First-principles data

When HfS₃ (P2₁/m) is calculated with PBE+D3(BJ), the conventional cell volume is 158.8 Å³ and the number of formula units Z is 2.
We ran GGA-PBE on rutile-type SiO₂ and found that its conventional cell volume (Z = 2) is 48.31 Å³.
We ran r²SCAN on AuBC₄N₄ (P4̄3m) and found that its conventional cell volume is 182.9 Å³ and its number of formula units Z is 1.
We ran GGA-PBE on Cr₄Al₁₃As₄ (F4̄3m) and found that its conventional cell volume (84 atoms) is 1348 Å³.
When Cu2MnSnTe4 (I-42m) is calculated with MACE-MPA-0 (machine-learned potential), the conventional cell volume (16 atoms) is 481.8 Å³.
We ran r2SCAN+U on natisite-type Li₂TiGeO₅ and found that its conventional cell volume is 193.5 Å³ and its number of formula units Z is 2.
When MgGeN2 (R3m) is calculated with GGA-PBEsol, the conventional cell volume (hexagonal axes) is 143.5 Å³ and the number of formula units Z is 3.
We ran PET-OMat-S (machine-learned potential) on MgZn₃O₄ (P4̄m2) and found that its conventional cell volume is 98.81 Å³, its number of formula units Z is 1 and its volume per atom is 12.35 Å³.
When Ca₂Ni₂Zn (C2/c) is calculated with r²SCAN, the conventional cell volume is 380.2 Å³ and the number of atoms in the cell is 20.
When BaIr₂O₆ (P2₁/m) is calculated with r²SCAN, the conventional cell volume (18 atoms) is 260.3 Å³.
When LiAg₂Sb (Pmmn) is calculated with r²SCAN, the conventional cell volume (8 atoms) is 150.0 Å³.
When ZrSiTe (P4/nmm) is calculated with PBE+D3(BJ), the conventional cell volume (Z = 2) is 124.4 Å³.
We ran r²SCAN on K₂BiNbO₆ (Amm2) and found that its conventional cell volume is 276.6 Å³ and its number of atoms in the cell is 20.
When α-MnS (Fm-3m) is calculated with DFT-LDA (remark: not the ground state), the conventional cell volume is 117.4 Å³, the number of formula units Z is 4 and the volume per atom is 14.67 Å³.
We ran BLYP on Na2In2GeS6 (Cc) and found that its conventional cell volume (44 atoms) is 1248 Å³.
When HgS (P3m1) is calculated with r²SCAN, the conventional cell volume is 1047 Å³ and the number of atoms in the cell is 40.
When CsRbLi4AsP (Pmm2) is calculated with DFT-LDA, the conventional cell volume is 186.9 Å³, the number of formula units Z is 1 and the volume per atom is 23.37 Å³.
When KYS₂ (R3̄m) is calculated with PET-OMat-S (machine-learned potential), the conventional cell volume (hexagonal axes, Z = 3) is 314.2 Å³.
We ran PET-MAD-S 1.6 (machine-learned potential) on RbAuSe (Cmcm) and found that its conventional cell volume is 397.9 Å³ and its number of atoms in the cell is 12.
When Cs₂Cu₂CrTe₄ (C2/m) is calculated with r²SCAN, the conventional cell volume is 549.9 Å³ and the number of atoms in the cell is 18.
When MnSTe (F-43m) is calculated with r²SCAN, the conventional cell volume (48 atoms) is 927.5 Å³.
When Pt₂Ni₂GeSi₃ (Pm) is calculated with PET-OMat-S (machine-learned potential), the conventional cell volume (8 atoms) is 113.2 Å³.
We ran EAM (force field) on Ta₈CoPd₃ (P4/mmm) (remark: doubtful: it relaxed to a cell whose proportions differ from the given one's by over 8%) and found that its conventional cell volume is 196.5 Å³ and its number of atoms in the cell is 12.
We ran r2SCAN+U on CrSn(SO₄)₂ (C2/m) and found that its conventional cell volume (Z = 2) is 324.5 Å³ and its volume per atom is 13.52 Å³.
We ran PET-OMat-S (machine-learned potential) on TiNiZnIn (F4̄3m) and found that its conventional cell volume is 246.1 Å³, its number of formula units Z is 4 and its volume per atom is 15.38 Å³.
We ran PET-MAD-S 1.6 (machine-learned potential) on TlVO₃ (Pbcm) and found that its conventional cell volume is 333.5 Å³ and its number of formula units Z is 4.
We ran r²SCAN on Ag₁₁V₁₂O₃₆ (Cm) and found that its conventional cell volume (118 atoms) is 1483 Å³.
When NaCaPd₂Si (C2) is calculated with DFT-LDA, the conventional cell volume (20 atoms) is 389.8 Å³ and the volume per atom is 19.49 Å³.
We ran MS1 on WIn₂SbO₈ (Cmmm) and found that its conventional cell volume is 302.1 Å³ and its number of formula units Z is 2.
We ran r²SCAN on ScTi₆₃ (Fmm2) and found that its conventional cell volume (256 atoms) is 4452 Å³.
We ran SevenNet-0+D3(BJ) (machine-learned potential) on LuNbO₄ (P4̄m2) and found that its conventional cell volume (Z = 1) is 65.62 Å³ and its volume per atom is 10.94 Å³.
We ran r²SCAN on OsIr (P6̄m2) and found that its conventional cell volume (Z = 1) is 28.20 Å³.